With OFR2, we obtain for SnAl2GeP4 (space group Amm2, no. 38) (100% unlike-species pairs, Amm2 ordering) (remark: doubtful: it includes the strain energy of another functional's geometry) an energy per atom referenced to the Fmm2 atomic arrangement of 6.794 meV per atom.